| Formula | Functional | Energy above the convex hull [meV/atom] | Cohesive energy of the solid [eV atom⁻¹] | D(E$_F$) [per eV per atom] | Unenhanced Sommerfeld coefficient γ [mJ/(mol K²)] | Density ρ [g/cm³] | Formation energy with SOC [eV atom⁻¹] |
|---|---|---|---|---|---|---|---|
| CsCl-type MgAu | r²SCAN | 0.0 | 3.18 | 0.27 | 1.26 | 10.5 | -0.618 |